First-principles data

MACE-MPA-0 (machine-learned potential) gives BaPd5 in P6/mmm (cell parameters taken from CaPd5) a C44 of 50.71 GPa, a Poisson's ratio (Voigt–Reuss–Hill average) of 0.321, a longitudinal sound speed in the polycrystalline material of 4.288 km s⁻¹, a polycrystalline shear wave velocity of 2.203 km s⁻¹ and a Debye temperature from elastic constants of 277.1 K.
r²SCAN+U gives NaCrF4 in Fdd2 a magnetic moment of 0.00 Bohr magnetons per atom.
r²SCAN+rVV10 predicts that bismuth indate (BiInO3) in Pna21 has a computed smallest direct gap of 3.53 eV.
r2SCAN gives SrCaGaTaO6 in I-4 (+1.2% biaxial strain in the (001) plane) an energy difference ΔE with respect to the unstrained lattice of 2.762 meV/atom and an average in-plane stress (tensile positive) of 3.256 GPa.